Q: What does r²SCAN give for β-N₄Sn₃?
A: The volume of the unit cell is 233.0 Å³ and the number of formula units Z is 2.

Q: What does DFT-LDA give for C₂Mg [P4₂/mnm, tetragonal]?
A: The cell volume V is 72.98 Å³, the number of formula units Z is 2 and the volume per atom is 12.16 Å³.

Task: estimate the AM05 result for MgScZr2 [P4mm].
Answer: unit-cell volume (4 atoms) 90.07 Å³

Task: estimate the r²SCAN result for CdCe₆S₁₄Si₂ [P3, trigonal].
Answer: unit cell volume 530.4 Å³ and number of atoms in the cell 23